r²SCAN predicts that orthorhombic La-Sc-Ga compound LaScGa3 (Cmcm, No. 63) has a unit cell volume (20 atoms) of 448.8 Å³. r²SCAN gives trigonal manganese niobium oxide (Mn3Nb6O11) (P-3m1, No. 164) a unit cell volume of 243.4 Å³ and a number of atoms in the cell of 20. PBEsol predicts that rhombohedral silver oxide (Ag3O2) (R-3m, No. 166) has a unit cell volume (hexagonal axes, Z = 3) of 239.0 Å³. r²SCAN predicts that tetragonal potassium calcium hydride (K3CaH5) (P4/mbm, No. 127) has a unit cell volume of 369.4 Å³ and a number of formula units Z of 2. r2SCAN+D3(BJ) gives trigonal Re3S6Te2Ti (P3m1, No. 156) a unit cell volume of 235.1 Å³ and a number of formula units Z of 1. r2SCAN+rVV10 predicts that triclinic GePuRbSe4 (P-1, No. 2) has a unit cell volume of 416.4 Å³ and a number of atoms in the cell of 14. r2SCAN+D3(BJ) gives tetragonal Sc-Zr-Cd compound Sc4ZrCd5 (P4/mmm, No. 123) a unit cell volume of 213.1 Å³ and a number of formula units Z of 1. r²SCAN predicts that Y4CoSn (C2/c) has a unit cell volume (24 atoms) of 655.0 Å³. MACE-MPA-0 (machine-learned potential) gives cubic ordered Mg0.5Cd0.5Cu (Fm-3m, No. 225) a unit cell volume (16 atoms) of 253.1 Å³ and a volume per atom of 15.82 Å³. rev-vdW-DF2 predicts that SrSnS3 (R3m) has a unit cell volume (hexagonal axes) of 361.8 Å³ and a number of atoms in the cell of 15. r2SCAN+rVV10 gives orthorhombic barium tin sulfide (Ba3SnS4) (Pmm2, No. 25) a unit cell volume (8 atoms) of 246.0 Å³ and a volume per atom of 30.75 Å³. PBEsol predicts that trigonal sodium lithium niobium sulfide (NaLiNb2S4) (P-3m1, No. 164) has a unit cell volume (8 atoms) of 131.5 Å³. MACE-MPA-0 (machine-learned potential) gives tetragonal cesium triiodide (I4/mmm, No. 139) (remark: doubtful: it relaxed to a cell whose proportions differ from the given one's by over 8%) a unit cell volume of 398.7 Å³ and a number of formula units Z of 2. PBE+D3(BJ) predicts that AgAlTe2 (I-42d) has a unit cell volume of 488.9 Å³ and a number of formula units Z of 4. PBEsol predicts that cubic cobalt copper selenide (Co4CuSe8) (F-43m, No. 216) has a unit cell volume of 932.3 Å³ and a number of formula units Z of 4. PBE gives orthorhombic tantalum aluminum boride (TaAlB4) (Pmmm, No. 47) a unit cell volume of 53.11 Å³ and a number of formula units Z of 1. SevenNet-l3i5 (machine-learned potential) gives hexagonal sodium barium phosphide (NaBaP) (P-62m, No. 189) a unit cell volume (Z = 3) of 261.7 Å³. r2SCAN+rVV10 predicts that monoclinic mercury iron selenide (HgFe2Se4) (Pc, No. 7) has a unit cell volume (14 atoms) of 346.2 Å³ and a volume per atom of 24.73 Å³. EAM (force field) predicts that PtAu (P-6m2) (remark: doubtful: it relaxed to a cell whose proportions differ from the given one's by over 8%) has a unit cell volume of 34.26 Å³ and a number of atoms in the cell of 2. PBE gives Sr3P2 (P-3m1) a unit cell volume of 159.5 Å³ and a number of formula units Z of 1. r2SCAN-L gives orthorhombic Ba2GeS4 (Ama2, No. 40) a unit cell volume (28 atoms) of 808.6 Å³. r2SCAN+rVV10 gives tetragonal tin selenide (P41212, No. 92) a unit cell volume (Z = 8) of 427.5 Å³. BLYP predicts that trigonal As4Ga3In3N2 (P3m1, No. 156) has a unit cell volume of 282.5 Å³ and a number of formula units Z of 1. PBE gives tetragonal potassium iron phosphide (KFe2P2) (I4/mmm, No. 139) a unit cell volume (Z = 2) of 183.4 Å³ and a volume per atom of 18.34 Å³.